DFT results

crystal	symmetry	method	result
Sn2Zn2S2TeSe	Pm	rev-vdW-DF2	enthalpy of formation -0.47 eV/atom
orthorhombic Al2InN3 (1 5 0) surface	Cmc21, orthorhombic	r2SCAN	γ_surf 1.97 J/m^2
triclinic In2SiSeS2	P-1, triclinic	r2SCAN+rVV10	vibrational free energy at 50 K 31 meV per atom; vibrational free energy at 100 K 23 meV per atom; vibrational free energy at 200 K -4 meV per atom; vibrational free energy at 298 K -41 meV per atom; vibrational free energy at 600 K -197 meV per atom; vibrational free energy at 1000 K -463 meV per atom
rhombohedral V4Pd3CaO12	R-3, rhombohedral	r2SCAN+U	Ca 3d PDOS at E_F (states/eV/Ca atom) 0.009; Pd 4d PDOS at E_F (states/eV/Pd atom) 0.22; V 3d PDOS at E_F (states/eV/V atom) 0.056; O 2p PDOS at E_F (states/eV/O atom) 0.033